Calculated properties

PET-OMat-S (machine-learned potential) predicts that V6AlSb (space group Pm-3) has a volume of the unit cell (Z = 1) of 116.4 Å³ and a volume per atom of 14.55 Å³.

DFT (LDA) predicts that CuInSnTe3Se (space group P1) has a volume of the unit cell (7 atoms) of 207.2 Å³.

DFT (PBEsol) predicts that Ba3CaO4 (space group Pm-3m) has a volume of the unit cell of 153.9 Å³ and a number of formula units Z of 1.

rVV10 predicts that HfS2BrCl (space group P1) has a volume of the unit cell of 251.4 Å³ and a number of formula units Z of 2.

r²SCAN+D3(BJ) gives Cs2PdSe2 (space group Pbam) a volume of the unit cell (Z = 2) of 320.2 Å³.

hybrid DFT (HSE06) predicts that ZrMo2C2 (space group Immm) has a volume of the unit cell of 132.0 Å³ and a number of formula units Z of 2.

PET-OMat-S (machine-learned potential) predicts that ThPd (space group Pnma) has a volume of the unit cell of 197.2 Å³ and a number of formula units Z of 4.

r²SCAN+rVV10 predicts that InAsSe (space group Pm) has a volume of the unit cell (6 atoms) of 182.6 Å³ and a volume per atom of 30.44 Å³.

DFT (r2SCAN) gives NaPmPt4 (space group F-43m) a volume of the unit cell (24 atoms) of 441.8 Å³.

DFT (r2SCAN) gives Ti3NbC4 (space group Pm-3m) a volume of the unit cell (8 atoms) of 83.52 Å³.

DFT (PBE) predicts that LiYGe (space group P-62m) has a volume of the unit cell (Z = 3) of 184.8 Å³.

DFT (r2SCAN) gives K2Zn2AlAs3 (space group Pm) a volume of the unit cell (Z = 2) of 395.4 Å³.